Simulation summary

[r2SCAN] SnGe₂N₂ (Cmc2₁): unit cell volume = 357.8 Å³, number of formula units Z = 4
[PET-OMat-S+D3(BJ) (machine-learned potential)] Hg₂ZnSSe₂ (Cm): unit-cell volume = 309.0 Å³, number of atoms in the cell = 12
[PET-MAD-S 1.6 (machine-learned potential)] CoPd₃GeSi₃ (Pm): conventional cell volume (Z = 1) = 114.0 Å³
[r2SCAN] Mg₂Mn₂Ta₂O₉ (P3̄c1): unit-cell volume = 336.3 Å³, number of formula units Z = 2